Computed values

DFT (r2SCAN) run on ThTa2N4 in Pmm2 finished: heat of formation = -1.40 eV/atom
DFT (r2SCAN) run on KCuVSe3 in Cmcm finished: heat of formation = -0.88 eV/atom
r²SCAN+rVV10 run on RbLi3Br4 in Pmn21 finished: heat of formation = -1.75 eV/atom
DFT (PBEsol) run on Li3Tc2Si4 in P-3m1 finished: heat of formation = -0.28 eV/atom